Computed values

| formula | space group | system | method | result |
|---|---|---|---|---|
| Rh4CoGa5 | P4/mmm | (110) surface, 4.2 Å film | PBEsol+DMFT | electronic heat capacity coefficient γ 36.99 mJ/(mol K²) |
| Sr₂Cu₂Sn | Immm | - | r²SCAN | energy above hull 123 meV/atom; cohesive energy 3.26 eV/atom; states at Fermi level 0.26 per eV per atom; unenhanced Sommerfeld coefficient 3.05 mJ/(mol K²); density 5.62 g/cm³; formation energy with spin-orbit coupling -0.329 eV/atom |
| LaAlSn | P3m1 | - | r²SCAN | energy above hull 0.0 meV/atom; cohesive energy 4.28 eV/atom; states at Fermi level 0.09 per eV per atom; unenhanced Sommerfeld coefficient 0.66 mJ/(mol K²); density 5.79 g/cm³; formation energy with spin-orbit coupling -0.690 eV/atom |
| La₂AgBi₄ | P-4m2 | - | r²SCAN+rVV10 | energy above hull 53 meV/atom; cohesive energy 3.84 eV/atom; states at Fermi level 0.49 per eV per atom; unenhanced Sommerfeld coefficient 8.05 mJ/(mol K²); density 9.40 g/cm³; formation energy with spin-orbit coupling -0.739 eV/atom |